According to DFT (r2SCAN), La2Ag4ZnAl3 (P-4m2) has a width of the hyperbolic frequency range of 0.00 eV and a ⟨ε2^inter⟩ (800–2500 nm) of 34. According to DFT (r2SCAN), YTiNi2 (P4/mmm) has a width of the hyperbolic frequency range of 0.00 eV and a ⟨ε2^inter⟩ (800–2500 nm) of 29. At the DFT (r2SCAN) level, Cu2Au2Sn (P4/mbm) shows a width of the hyperbolic frequency range of 0.00 eV and a ⟨ε2^inter⟩ (800–2500 nm) of 60. At the DFT (r2SCAN) level, Ca2PdZn4Ga3 (P-4m2) shows a width of the hyperbolic frequency range of 0.00 eV and a ⟨ε2^inter⟩ (800–2500 nm) of 41. According to DFT (r2SCAN), ScZnAl (Immm) has a width of the hyperbolic frequency range of 0.00 eV and a ⟨ε2^inter⟩ (800–2500 nm) of 22. At the DFT (r2SCAN) level, AgPdTe (P4/nmm) shows a width of the hyperbolic frequency range of 0.00 eV and a ⟨ε2^inter⟩ (800–2500 nm) of 16. According to DFT (r2SCAN), Mg2Au3Zn2 (Cmmm) has a width of the hyperbolic frequency range of 0.00 eV and a ⟨ε2^inter⟩ (800–2500 nm) of 38. At the DFT (r2SCAN) level, Mg4ZnIn7 (P-3m1) shows a width of the hyperbolic frequency range of 0.00 eV and a ⟨ε2^inter⟩ (800–2500 nm) of 70.